DFT results

When holes in dilithium 4,4'-biphenyldicarboxylate (C₁₄H₈Li₂O₄) is calculated with r2SCAN + spin-orbit coupling (remark: The holes are so heavy that they may hop rather than move in bands, which the calculation assumes), the maximum PF/τ at 300 K is 3.5 ×10¹⁰ W/(m K² s), the maximum PF/τ at 600 K is 2.9 ×10¹⁰ W/(m K² s) and the maximum PF/τ at 900 K is 2.6 ×10¹⁰ W/(m K² s).
When a Zn-on-Ge antisite (ZnGe) in chalcopyrite ZnGeAs₂ is calculated with r2SCAN with HSE06 band edges (remark: further charges may be stable), the (0/−1) acceptor level above the valence band is 0.07 eV, the (0/−1) acceptor level below the conduction band is 0.96 eV, the (−1/−2) double acceptor level above the valence band is 0.30 eV and the (−1/−2) double acceptor level below the conduction band is 0.73 eV.
We ran r2SCAN meta-GGA on the Hf-Zr-Ta-Nb compound Hf₂ZrTa₄Nb₈ (I4/m, No. 87) and found that its calculated density is 11.26 g/cm³, its decomposition energy ΔEd (compound minus competing phases) is 48 meV/atom, its E_coh is 6.72 eV/atom and its density of states at the Fermi energy is 1.35 per eV per atom.
When Cs₃VF₈ (cesium vanadium fluoride) (P6₃mc, No. 186) is calculated with r2SCAN meta-GGA, the energy above the ground-state hull is 28 meV/atom, the E_coh is 4.14 eV/atom and the calculated density is 4.02 g/cm³.
We ran r2SCAN meta-GGA on NdNi₂P₂ (neodymium nickel phosphide) (I4/mmm, No. 139) and found that its g(EF) is 0.34 per eV per atom.
We ran r2SCAN+rVV10 on V₂Te₃ (vanadium telluride) (C2/m, No. 12) and found that its magnetization M is 0.00 μB per atom.
We ran r2SCAN meta-GGA on CoLi₅N₂Br (P4/mmm, No. 123) and found that its m* of holes parallel to the (001) plane is 2.5 m0 and its hole effective mass along the c axis is 5.3 m0.
When a-Si₀.₅₆Mg₀.₄₄O₀.₆₅₄N₀.₆₀₄ is calculated with r2SCAN+rVV10 (remark: a learned potential made the glass; this method failed its lab check; its conductivities tend to be low), the vibrational thermal conductivity at 600 K in the Allen–Feldman model is 1.48 W/m-K.
When K₄Pa₃ZrTe₈ (potassium protactinium zirconium telluride) (R3̄m, No. 166) is calculated with r2SCAN+rVV10, the magnetization M is 0.00 μB per atom.
We ran r2SCAN+rVV10 with HSE06 band edges on a H interstitial defect (Hᵢ) in ScSbTe₃ (Pnma, No. 62) (growth conditions most conducive to defect formation) and found that its charge-state +1 formation energy (EF at the VB maximum) is 1.12 eV, its charge-state 0 formation energy (EF at the VB maximum) is 2.02 eV and its charge-state -1 formation energy (EF at the VB maximum) is 2.24 eV.
When Pb3O2(CO3) (Pnma) is calculated with r2SCAN + spin-orbit coupling, the SOC-induced valence-band spin splitting is 0.00 meV, the VB spin-splitting coefficient α is 0.00 eV Å, the conduction-band spin splitting is 0.00 meV and the spin-splitting coefficient α for conduction electrons is 0.00 eV Å.
We ran r2SCAN + spin-orbit coupling on conduction electrons in trigonal BaSi₂ (P3̄m1, No. 164) (remark: The undoped crystal's own electrons and holes change the coefficient by 10 μV/K or more up to 10²¹ per cm³ at 300 K, up to 10²¹ at 600 K and up to 10²¹ at 900 K, and the second set's often at heavier doping and lower temperature too. Those values hang on the overlap, and on giving electrons and holes the same relaxation time. r2SCAN can close a real gap. HSE06 gives these bands no gap) and found that its thermoelectric power (TEP) at 600 K with doping of 1e+18 per cubic centimetre is -3 μV/K, its thermoelectric power (TEP) at 600 K with doping of 1e+19 per cubic centimetre is -3 μV/K, its thermoelectric power (TEP) at 600 K with doping of 1e+20 per cubic centimetre is -4 μV/K and its thermoelectric power (TEP) at 600 K with doping of 1e+21 per cubic centimetre is -8 μV/K.
We ran HSE06 hybrid DFT on the Co-Pt compound CoPt₇ (Fm3̄m, No. 225) (+1% isotropic strain within the (001) plane) (remark: doubtful) and found that its density of states within about 0.2 eV of the Fermi energy is 0.513 states/eV per atom, its total energy per atom referenced to zero strain is 2.548 meV/atom and its average of the two in-plane principal stresses (tension taken as positive) is 2.670 GPa.
When FeIn2O4 (I41/amd) is calculated with r2SCAN+U, the modulus of rigidity (G) is 54.2 GPa, the E is 145 GPa, the Poisson's ratio ν is 0.34, the calculated density is 6.38 g/cm³, the bulk modulus is 153 GPa and the elastic anisotropy index Aᵁ is 0.70.
We ran DFT (PBEsol) on Sc₁₀Sb₃As₅Te₂ (Amm2, No. 38) and found that its volume per atom is 22.2 Å³ per atom.
We ran r2SCAN meta-GGA on Tb5Ga3 (I4/mcm) and found that its modulus of rigidity (G) is 33.6 GPa, its E is 84.8 GPa, its Poisson's ratio ν is 0.26, its calculated density is 8.07 g/cm³, its bulk modulus is 58.9 GPa and its elastic anisotropy index Aᵁ is 0.65.
We ran r2SCAN meta-GGA on Y₂NiSe (yttrium nickel selenide) (Cmcm, No. 63) and found that its Y 4d orbital occupancy per atom is 2.1, its yttrium 4d band centre (filled states only, Fermi level at zero) is -2.53 eV, its Ni 3d orbital occupancy per atom is 8.9, its nickel 3d band centre (filled states only, Fermi level at zero) is -1.79 eV, its Se 4p orbital occupancy per atom is 4.6 and its selenium 4p band centre (filled states only, Fermi level at zero) is -4.75 eV.
We ran r2SCAN meta-GGA on PbBi₆O₂₀P₄ (P1̄, No. 2) and found that its Pb 6s orbital occupancy per atom is 1.9, its lead 6s band centre (filled states only, valence band top at zero) is -4.67 eV, its Pb 6p orbital occupancy per atom is 0.8, its lead 6p band centre (filled states only, valence band top at zero) is -3.30 eV, its Bi 6s orbital occupancy per atom is 1.8 and its bismuth 6s band centre (filled states only, valence band top at zero) is -7.89 eV.
When YGaSn (I41md) is calculated with r2SCAN meta-GGA, the Y 4d orbital occupancy per atom is 2.1, the yttrium 4d band centre (filled states only, Fermi level at zero) is -2.20 eV, the Ga 4s orbital occupancy per atom is 1.1, the gallium 4s band centre (filled states only, Fermi level at zero) is -7.47 eV, the Ga 4p orbital occupancy per atom is 2.4 and the gallium 4p band centre (filled states only, Fermi level at zero) is -3.54 eV.
We ran rVV10 on MgPdTe (magnesium palladium telluride) (F4̄3m, No. 216) and found that its lowest q = 0 optical phonon frequency ν_opt (minus sign if imaginary) is 100.9 1/cm.
We ran DFT (PBEsol) on the Hf-Zr-Ru-Bi compound HfZrRu₂Bi₂ (P4̄m2, No. 115) (constrained to the HfZrRu₂Sb₂ lattice) and found that its lowest q = 0 optical phonon frequency ν_opt (minus sign if imaginary) is 79.24 1/cm.
We ran r2SCAN + spin-orbit coupling on Y₂Co₃NiAs₄ (yttrium cobalt nickel arsenide) (P4̄m2, No. 115) and found that its orbital magnetic moment of nickel with spins along c is 0.024 μB and its μ_orb of Ni (spins ∥ a) is 0.006 μB.
When tetragonal BiOBr (P4/nmm) (at 300 K) is calculated with r2SCAN+rVV10, the cutoff frequency for 50% of the phonon heat transport in 100 nm grains is 57 1/cm and the cutoff frequency for 90% of the phonon heat transport in 100 nm grains is 304 1/cm.
When the Fe-Ni-Al compound Fe₂NiAl (P4/mmm, No. 123) is calculated with r2SCAN meta-GGA, the EFG tensor eigenvalue Vzz for Fe is 4.66 ×10²¹ V/m², the EFG asymmetry parameter η at the Fe site is 0.53, the EFG tensor eigenvalue Vzz for Ni is -1.99 ×10²¹ V/m², the EFG asymmetry parameter η at the Ni site is 0.00, the magnitude of the Ni quadrupole coupling constant is 7.81 MHz and the highest Ni NQR frequency is 3.90 MHz.